Simulation summary

- Mn6O5F7 (C2): r2SCAN+U NN Mn–O separation 1.85 Å, NN Mn–F separation 1.98 Å
- K2MgZn2Se4 (C2/m), at a temperature of 300 K: r2SCAN+rVV10 lattice thermal conductivity along the a axis 0.75 W m⁻¹ K⁻¹, lattice thermal conductivity along the b axis 1.3 W m⁻¹ K⁻¹, LTC along the c-axis 0.58 W m⁻¹ K⁻¹
- cubic Cs2SnCl6(110) on cubic BaSnO3(110): r2SCAN+rVV10 with HSE06 band edges VBM of Cs2SnCl6 relative to BaSnO3 -0.878 eV, CBM of Cs2SnCl6 relative to BaSnO3 0.457 eV
- Cu4MoO5 (I-4): r2SCAN+rVV10 E_form -1.09 eV per atom
- NbCuAl (Imma): MACE-MPA-0 (machine-learned potential) E_form -0.33 eV per atom
- Y6IrO12 (R-3), point defect Hf(Y), sublattice concentration 1/12: DFT-PBEsol total magnetic moment per cell 5 μB, highest spin magnetic moment among all atomic sites 1.023 μB
- LaYS3 (lanthanum yttrium sulfide) (Ibca), (110)-oriented surface: DFT-r2SCAN surface formation energy 0.66 J m⁻²
- Ba2AuIn (P4/mmm): DFT-r2SCAN R(450 nm) 37 %, R(550 nm) 46 %, R(633 nm) 56 %, R(650 nm) 61 %